Computed values

Compound, Symmetry, System, Theory, Remark, Result
MgCd3SSe3, P3m1, -1.5% equibiaxial strain in (0001), r²SCAN+rVV10, -, hole conductivity effective mass (directional harmonic mean) 0.367 mₑ; energy relative to the unstrained structure 3.567 meV atom⁻¹; average in-plane stress (tensile positive) -1.327 GPa
Mg3Al2SiO8, Cm, -, HLE16, doubtful, hole conductivity effective mass (directional harmonic mean) 3.609 mₑ
zirconium tin nitride ZrSn2N4, R3m, -, DFT-PBEsol, -, hole conductivity effective mass (directional harmonic mean) 1.227 mₑ; G_Hill 82.30 GPa; Young's modulus (Voigt–Reuss–Hill average) 215.1 GPa; elastic constant C11 314.4 GPa; elastic constant C12 132.4 GPa
sodium lithium arsenide NaLi2As, R3m, -, DFT-PBEsol, doubtful, hole conductivity effective mass (directional harmonic mean) 0.228 mₑ
PbCdSn2SeS3, Cm, -, DFT (LDA), -, hole conductivity effective mass (directional harmonic mean) 0.185 mₑ
Ca2Ti2SnO8, C2/m, -, DFT-r2SCAN, -, hole conductivity effective mass (directional harmonic mean) 2.515 mₑ
C20H8I2Mn2O8S2, P-1, -, DFT (LDA), doubtful, hole conductivity effective mass (directional harmonic mean) 3.982 mₑ
C7H8S, P21, +2.4% equibiaxial strain in (010), r²SCAN+D3(BJ), -, hole conductivity effective mass (directional harmonic mean) 5.252 mₑ; energy relative to the unstrained structure 0.248 meV atom⁻¹; average in-plane stress (tensile positive) 0.134 GPa
yttrium scandium oxide Y3ScO6, R-3, -, TASK, -, hole conductivity effective mass (directional harmonic mean) 1.719 mₑ
Cd2ZnS2Se, Imm2, -, vdW-DF, -, hole conductivity effective mass (directional harmonic mean) 0.297 mₑ
V-Co-Bi compound V4Co5Bi5, I-4, fixed V4Co5Sb5 cell, DFT-r2SCAN, -, hole conductivity effective mass (directional harmonic mean) 1.593 mₑ
Al3In2P3Sb2, Imm2, -, DFT-r2SCAN, -, hole conductivity effective mass (directional harmonic mean) 0.296 mₑ; mixing enthalpy with respect to Imm2 In5P3Sb2 and Imm2 Al5P3Sb2 6.626 meV atom⁻¹
CaPbTl2Se2Br2, R3m, periodic 1/1 multilayer, rev-vdW-DF2, -, hole conductivity effective mass (directional harmonic mean) 0.380 mₑ
K3InH2F4, C2/m, -, DFT-PBEsol, doubtful, hole conductivity effective mass (directional harmonic mean) 2.685 mₑ
potassium thallium oxide KTlO, C2/m, -1.2% axial strain in the [010] direction, DFT-PBEsol, -, "hole conductivity effective mass (directional harmonic mean) 1.483 mₑ; energy relative to the unstrained structure 0.626 meV atom⁻¹; uniaxial stress (+ tensile, − compressive) -0.620 GPa"
Zn3Cd3SnGe5As12, P1, -, r²SCAN+rVV10, doubtful: the gap is so narrow that the bands may be inverted, hole conductivity effective mass (directional harmonic mean) 0.048 mₑ
potassium lead iridium hydride KPbIrH6, F-43m, -, r²SCAN+rVV10, doubtful, hole conductivity effective mass (directional harmonic mean) 2.728 mₑ
AuBS2, I-42d, -, r²SCAN+D3(BJ), -, hole conductivity effective mass (directional harmonic mean) 0.645 mₑ
BaAl2S2Se2, Cccm, -, HSE12s, -, hole conductivity effective mass (directional harmonic mean) 0.715 mₑ; G_Hill 18.79 GPa; Young's modulus (Voigt–Reuss–Hill average) 47.19 GPa; Hill-averaged Poisson ratio 0.256; polycrystalline longitudinal sound velocity 4.010 km/s; S-wave velocity of the polycrystalline material 2.296 km/s
NaBaScWO6, F-43m, -, DFT-r2SCAN, doubtful, hole conductivity effective mass (directional harmonic mean) 1.560 mₑ
bismuth gallium sulfide BiGaS3, P21/m, -, DFT-r2SCAN, -, hole conductivity effective mass (directional harmonic mean) 1.533 mₑ
C16H11BrO, P21/c, at 3 GPa, rVV10, doubtful: the cell isn't fully relaxed, hole conductivity effective mass (directional harmonic mean) 2.872 mₑ
cesium potassium silver antimonide Cs3K2AgSb2, R-3m, -, DFT-r2SCAN, doubtful, hole conductivity effective mass (directional harmonic mean) 1.218 mₑ
K3Na2AuO2Te, P-4m2, +1% equibiaxial strain in (001), DFT-r2SCAN, -, hole conductivity effective mass (directional harmonic mean) 1.602 mₑ; energy relative to the unstrained structure 0.914 meV atom⁻¹; average in-plane stress (tensile positive) 0.535 GPa
Ga4SiO4, I-4, -, DFT-r2SCAN, -, hole conductivity effective mass (directional harmonic mean) 2.332 mₑ
rubidium lithium cadmium oxide RbLiCdO2, C2/m, -, DFT-PBEsol, doubtful, hole conductivity effective mass (directional harmonic mean) 2.119 mₑ
CsHgN3O6, R3, -1.5% biaxial strain in the (0001) plane, WC, doubtful, hole conductivity effective mass (directional harmonic mean) 1.279 mₑ
Cd5BeS3Se3, P3m1, -, PBEsol+D3(BJ), -, hole conductivity effective mass (directional harmonic mean) 0.298 mₑ
ordered ZrS0.5Se1.5, P-1, -, DFT-r2SCAN, -, hole conductivity effective mass (directional harmonic mean) 0.313 mₑ
GaBN2, Aem2, at 2 GPa, rev-vdW-DF2, -, hole conductivity effective mass (directional harmonic mean) 1.134 mₑ
strontium zinc oxide Sr4ZnO5, I4, -, DFT-r2SCAN, doubtful, hole conductivity effective mass (directional harmonic mean) 1.696 mₑ
Ag2HfSeO6, Fm-3m, fixed Ag2HfTeO6 cell, DFT-PBEsol, -, hole conductivity effective mass (directional harmonic mean) 2.231 mₑ